When Pd19Ga2Te30Br6 (space group P-1, no. 2) is calculated with r2SCAN+rVV10, the exfoliation energy normalised by in-plane area is 14.1 meV/Å^2.